DFT (r2SCAN) gives YbOsIrB2 (space group Fdd2) (no spin) a formation energy of -0.6 eV per atom.